{"formula": "trigonal In3NPAs", "sg": "P3m1", "xc": "PBEsol", "cell volume V [Å³]": 136.4, "number of atoms in the cell": 6, "volume per atom [Å³]": 22.74}
{"formula": "monoclinic KSbO2", "sg": "C2/c", "xc": "PBEsol", "unit cell volume (16 atoms) [Å³]": 297.4}
{"formula": "cubic YScIrNi", "sg": "F-43m", "xc": "SevenNet-l3i5 (machine-learned potential)", "volume of the unit cell (16 atoms) [Å³]": 290.7, "volume per atom [Å³]": 18.17}
{"formula": "delafossite InCuO2", "sg": "R-3m", "xc": "PBE", "unit cell volume (hexagonal axes) [Å³]": 173.9, "number of atoms in the cell": 12}
{"formula": "orthorhombic Fe2Mn", "sg": "Cmcm", "xc": "PBEsol", "unit cell volume [Å³]": 120.1, "number of formula units Z": 4}
{"formula": "BaLaCuS2Te", "sg": "Cmcm", "xc": "r2SCAN", "volume of the unit cell [Å³]": 716.8, "number of atoms in the cell": 24}
{"formula": "tetragonal Hf3GeO8", "sg": "P-4m2", "xc": "LDA", "cell volume [Å³]": 125.2, "number of atoms in the cell": 12}
{"formula": "Na4RuO4", "sg": "I4/m", "xc": "r2SCAN", "cell volume V (18 atoms) [Å³]": 234.9, "volume per atom [Å³]": 13.05}
{"formula": "orthorhombic CuScGeSe3", "sg": "Cmcm", "xc": "r2SCAN", "unit cell volume [Å³]": 525.6, "number of atoms in the cell": 24, "volume per atom [Å³]": 21.90}
{"formula": "B2 BePd", "sg": "Pm-3m", "xc": "PBE", "unit cell volume (Z = 1) [Å³]": 22.67, "volume per atom [Å³]": 11.34}
{"formula": "monoclinic SnSe3", "sg": "P21/m", "xc": "MS1", "volume of the conventional unit cell (Z = 2) [Å³]": 232.6}
{"formula": "monoclinic Ba3Pt3Zn", "sg": "C2/m", "xc": "r2SCAN", "unit cell volume (Z = 4) [Å³]": 763.3}
{"formula": "tetragonal TiNbN2", "sg": "I41/amd", "xc": "MACE-MPA-0 (machine-learned potential)", "conventional cell volume (Z = 4) [Å³]": 163.7, "volume per atom [Å³]": 10.23}
{"formula": "tetragonal SrAuZn2Sn", "sg": "I4mm", "xc": "PBEsol", "unit-cell volume (Z = 2) [Å³]": 220.9}
{"formula": "HfNbMo2C4", "sg": "Cmmm", "xc": "TM", "unit cell volume (Z = 2) [Å³]": 174.6, "volume per atom [Å³]": 10.92}
{"formula": "tetragonal BaSr2Zn", "sg": "P4/mmm", "xc": "PBEsol", "cell volume [Å³]": 162.8, "number of atoms in the cell": 4}
{"formula": "orthorhombic ZnGeN2", "sg": "Pna21", "xc": "PBE+D3+U", "cell volume [Å³]": 178.5, "number of formula units Z": 4, "volume per atom [Å³]": 11.15}
{"formula": "NbMoGe2", "sg": "Imm2", "xc": "AM05", "unit-cell volume (Z = 2) [Å³]": 132.4}
{"formula": "CdPbSe2", "sg": "Pmc21", "xc": "r2SCAN", "conventional cell volume (8 atoms) [Å³]": 264.6, "volume per atom [Å³]": 33.07}
{"formula": "monoclinic Cu3PdSbSe5", "sg": "P21", "xc": "r2SCAN+rVV10", "cell volume V [Å³]": 1706, "number of atoms in the cell": 80, "volume per atom [Å³]": 21.33}
{"formula": "hexagonal HfPdAs", "sg": "P-62m", "xc": "PBEsol", "conventional cell volume (9 atoms) [Å³]": 149.2}
{"formula": "V5S9", "sg": "P-3m1", "xc": "r2SCAN", "unit cell volume (Z = 2) [Å³]": 502.6, "volume per atom [Å³]": 17.95}
{"formula": "monoclinic FePdPt3", "sg": "Cm", "xc": "r2SCAN", "unit cell volume [Å³]": 147.5, "number of atoms in the cell": 10}
{"formula": "cubic Ru3RhAl4", "sg": "Im-3m", "xc": "r2SCAN", "unit cell volume (16 atoms) [Å³]": 211.8}